DFT results

| formula | symmetry | case | functional | surface energy [J/m2] |
|---|---|---|---|---|
| TaNiS5 | Cmcm | (010) surface, ending in S over 4 S | r²SCAN+rVV10 | 0.2 |
| TiUBaO₆ | P2₁/c | (100) surface, Ba termination above O | r2SCAN | 0.6 |
| Co₆WTa | P6̄m2 | (101̄0) surface, spin polarization neglected | PBEsol | 3.2 |
| YInO3 | Pnma | (001) surface, 8.2 Å film | r2SCAN | 1.5 |
| GaSrGe | P6₃/mmc | (101̄4) surface | r2SCAN | 0.6 |
| V4BS8 | F-43m | (311) surface | r2SCAN | 0.5 |
| In₂Ca₃P₄ | Pnnm | (010) surface, Ca termination above P | r2SCAN | 0.8 |
| In8IrO8 | Fm-3m | (111) surface, ending in 3 O over 4 In | r2SCAN | 0.6 |
| Hg-1201 (Ba₂CuHgO₄) | P4/mmm | (111) surface | r2SCAN | 0.7 |
| In₂Bi₅O₁₂ | C2/m | (100) surface | r²SCAN+rVV10 | 0.7 |
| IrOs₂Sc₃Ge₂B | Amm2 | (102) surface | r2SCAN | 2.1 |
| ZnSb₂ | P4₃2₁2 | (201) surface | r²SCAN+rVV10 | 0.6 |
| Ta4NbRe5 | Pm | (010) surface | r2SCAN | 3.0 |
| SnRb₅O₃ | C2/m | (001) surface | r²SCAN+rVV10 | 0.1 |
| CoMgEr₄ | F4̄3m | (100) surface, spin polarization neglected | r2SCAN | 1.2 |
| AlGa₇O₁₂ | R3̄ | (0001) surface | r²SCAN+rVV10 | 1.5 |
| MnVLaB₆ | Imm2 | (112) surface | r2SCAN | 2.3 |
| AgLiO | I4/mmm | (001) surface | r2SCAN | 0.5 |
| RaSrAuSi3 | Fmmm | (111) surface | r2SCAN | 0.7 |
| tungsten aluminium boride MAB phase | - | (111) surface | r2SCAN | 2.2 |
| TiZr₂N | Immm | (101) surface, Zr termination above TiN | r2SCAN | 2.3 |
| SnAg₂S₂Te | Cmc2₁ | (100) surface, 6.1 Å thick | SevenNet-0 (machine-learned potential) | 0.1 |
| dysprosium orthoaluminate (DyAlO₃) | Pnma | (100) surface, 2 O termination above Dy | r2SCAN | 1.8 |
| PZT 75/25 (Pb₄Zr₃TiO₁₂) | Pm | (021) surface | r2SCAN | 1.0 |
| Sc8Ta | I4/mmm | (001) surface, 4.5 Å film | r2SCAN | 1.2 |
| Mn2Te3O8 | C2/c | (111) surface | r²SCAN+U | 0.4 |
| SnTiO₄ | Cmmm | (130) surface | r²SCAN+rVV10 | 1.5 |
| KFeO2 | I-42d | (102) surface | r2SCAN | 1.1 |
| tin(II) sulfate (SnSO₄) | Pnma | (001) surface, 2 O termination above Sn and S | r²SCAN+rVV10 | 0.4 |
| SnPt₅P | P4/mmm | (101) surface, half a plane of Pt termination above Pt and Pt | r2SCAN | 1.2 |
| C4S2F12 | P21/c | (110) surface | r²SCAN+D4 | 0.1 |
| VBaSi₂O₇ | I4/m | (103) surface, O termination above O, O and BaSiO | r²SCAN+U | 0.7 |